DFT results

crystal, symmetry, functional, result
Mn3CoP3, C2/m, r2SCAN+rVV10, unit cell volume (140 atoms) 1770 Å³
LaTi2Ir2, Fmmm, HSE, unit cell volume 397.1 Å³; number of formula units Z 4
orthorhombic PdS2, -, LDA, unit cell volume (Z = 4) 212.2 Å³
Co3O2F4, P2_1/c, r2SCAN+rVV10, unit cell volume (Z = 2) 188.6 Å³; volume per atom 10.48 Å³
Ge4Se7F2, C2, r2SCAN+rVV10, unit cell volume (78 atoms) 1973 Å³; volume per atom 25.29 Å³
hexagonal close-packed Lu, -, GGA-PBE, unit cell volume 58.24 Å³; number of atoms in the cell 2; volume per atom 29.12 Å³
K2NaAg2Cl7, I4/mmm, r2SCAN+rVV10, unit cell volume (Z = 2) 630.0 Å³
TiN, -, r²SCAN, unit cell volume 75.82 Å³; number of formula units Z 4